1. BiSrO2Br (Cmcm, No. 63): r2SCAN 44 component of the elastic stiffness tensor in Voigt notation 19.6 GPa, 55 component of the elastic stiffness tensor in Voigt notation 22.3 GPa, 66 component of the elastic stiffness tensor in Voigt notation 11.0 GPa
2. Co2MnSn (P4/mmm): r2SCAN 11 component of the elastic stiffness tensor in Voigt notation 280 GPa, 12 component of the elastic stiffness tensor in Voigt notation 65.0 GPa, 13 component of the elastic stiffness tensor in Voigt notation 116 GPa, 33 component of the elastic stiffness tensor in Voigt notation 211 GPa, 44 component of the elastic stiffness tensor in Voigt notation 126 GPa, 66 component of the elastic stiffness tensor in Voigt notation 67.1 GPa
3. Ru2MgLa2 (C2/c, No. 15): r2SCAN 11 component of the elastic stiffness tensor in Voigt notation 98.8 GPa, 12 component of the elastic stiffness tensor in Voigt notation 38.0 GPa, 13 component of the elastic stiffness tensor in Voigt notation 46.3 GPa, 22 component of the elastic stiffness tensor in Voigt notation 96.1 GPa, 23 component of the elastic stiffness tensor in Voigt notation 58.7 GPa, 33 component of the elastic stiffness tensor in Voigt notation 84.4 GPa
4. Co3V2MgSb3 (Cc, No. 9): r2SCAN 46 component of the elastic stiffness tensor in Voigt notation 7.2 GPa
5. SrAu3Ge (P4/nmm): r2SCAN 11 component of the elastic stiffness tensor in Voigt notation 89.6 GPa, 12 component of the elastic stiffness tensor in Voigt notation 65.1 GPa, 13 component of the elastic stiffness tensor in Voigt notation 78.1 GPa, 33 component of the elastic stiffness tensor in Voigt notation 129 GPa, 44 component of the elastic stiffness tensor in Voigt notation 30.5 GPa, 66 component of the elastic stiffness tensor in Voigt notation 38.0 GPa
6. Ru3Nb3Ge2Si (P31m, No. 157): r2SCAN 11 component of the elastic stiffness tensor in Voigt notation 373 GPa, 12 component of the elastic stiffness tensor in Voigt notation 154 GPa, 13 component of the elastic stiffness tensor in Voigt notation 167 GPa, 33 component of the elastic stiffness tensor in Voigt notation 306 GPa, 44 component of the elastic stiffness tensor in Voigt notation 117 GPa, 15 component of the elastic stiffness tensor in Voigt notation 12.8 GPa
7. WH (P63/mmc, No. 194): r2SCAN 11 component of the elastic stiffness tensor in Voigt notation 507 GPa, 12 component of the elastic stiffness tensor in Voigt notation 231 GPa, 13 component of the elastic stiffness tensor in Voigt notation 198 GPa, 33 component of the elastic stiffness tensor in Voigt notation 575 GPa, 44 component of the elastic stiffness tensor in Voigt notation 208 GPa
8. Al2Ti2Zr (P4/mbm, No. 127): r2SCAN 11 component of the elastic stiffness tensor in Voigt notation 197 GPa, 12 component of the elastic stiffness tensor in Voigt notation 67.6 GPa, 13 component of the elastic stiffness tensor in Voigt notation 68.7 GPa, 33 component of the elastic stiffness tensor in Voigt notation 161 GPa, 44 component of the elastic stiffness tensor in Voigt notation 91.3 GPa, 66 component of the elastic stiffness tensor in Voigt notation 74.9 GPa